Simulation summary

Within SevenNet-0 (machine-learned potential), ordered ZrSn0.5Si0.5O4 [I-4m2] is found to have a unit-cell volume of 300.7 Å³ and a number of atoms in the cell of 24. Within r2SCAN meta-GGA, Ti2Al2O7 [C2/c] is found to have a cell volume V (Z = 4) of 518.9 Å³. ordered Cs0.5Rb0.5BeBr3 [C2/c] was studied in r2SCAN+rVV10, where its unit cell volume (40 atoms) equals 1477 Å³. AlVTa [Imma] was studied in r2SCAN meta-GGA, where its volume of the conventional unit cell (Z = 4) equals 184.5 Å³. Within r2SCAN+rVV10, rhombohedral perovskite CuLaO3 is found to have a cell volume V (hexagonal axes, Z = 6) of 340.8 Å³. Within rigid-ion Morse (force field), Zr2TiO6 [I4/mmm] is found to have a cell volume V of 192.9 Å³ and a number of atoms in the cell of 18. CaCd2P2 [P-3m1] was studied in DFT-LDA, where its unit cell volume (Z = 1) equals 104.4 Å³ and its volume per atom equals 20.87 Å³. Be2YB13 [C2/m] was studied in r2SCAN+rVV10, where its unit cell volume (64 atoms) equals 505.6 Å³ and its volume per atom equals 7.900 Å³. BaNi2Co2O8 [P2/m] was studied in r2SCAN+U+rVV10, where its volume of the conventional unit cell equals 501.9 Å³, its number of formula units Z equals 3 and its volume per atom equals 12.87 Å³. Within rVV10, ZrICl [C2/m] is found to have a cell volume V (12 atoms) of 329.1 Å³. Ta2NaS4 [Pmm2] was studied in r2SCAN meta-GGA, where its unit cell volume (Z = 2) equals 285.2 Å³ and its volume per atom equals 20.37 Å³. HgCdS2 [P3m1] was studied in Stillinger-Weber (force field), where its conventional cell volume equals 199.9 Å³, its number of formula units Z equals 2 and its volume per atom equals 24.98 Å³. Within r2SCAN meta-GGA, Y2SiSe [I41/amd] is found to have a volume of the unit cell (16 atoms) of 395.0 Å³. InGa5BSb7 [R3m] was studied in HSE12s, where its cell volume V (hexagonal axes, Z = 3) equals 1181 Å³ and its volume per atom equals 28.13 Å³. tsumoite (bismuth monotelluride) was studied in rev-vdW-DF2, where its conventional cell volume (Z = 6) equals 418.5 Å³ and its volume per atom equals 34.88 Å³. Within r2SCAN+rVV10, CdMg3S4 [P-4m2] is found to have a unit cell volume of 184.9 Å³ and a number of formula units Z of 1. LaCdPO [P4/nmm] was studied in r2SCAN meta-GGA, where its volume of the conventional unit cell (8 atoms) equals 159.6 Å³. Within SevenNet-0 (machine-learned potential), LaBiSc2O6 [P4/mmm] is found to have a cell volume of 135.1 Å³ and a number of atoms in the cell of 10. HfSi2O6 [C222] was studied in PET-OMAD-S (machine-learned potential), where its cell volume equals 304.7 Å³ and its number of formula units Z equals 2. Within optB88-vdW, Ag2BaSiS4 [I-42m] is found to have a cell volume V (Z = 2) of 377.7 Å³ and a volume per atom of 23.61 Å³. Within r2SCAN meta-GGA, EuBaLi2F6 [Fm-3m] is found to have a conventional cell volume (Z = 4) of 476.8 Å³. Within r2SCAN meta-GGA, Nb2NpO8 [C2/m] is found to have a unit cell volume (22 atoms) of 269.7 Å³. Ni3Bi2S2 [C2/m] was studied in r2SCAN+rVV10, where its unit cell volume (28 atoms) equals 505.1 Å³. Al2MgN [P63/mmc] was studied in r2SCAN meta-GGA, where its cell volume equals 105.6 Å³, its number of formula units Z equals 2 and its volume per atom equals 13.21 Å³.